Calculated properties

| formula | space group | theory | quantum efficiency at 248 nm [%] |
|---|---|---|---|
| Na₂ThBr₆ | No. 58 | a photodiode's simulation (drift-diffusion, with HSE06's gap and AMSET on r2SCAN's bands) | 0.00 |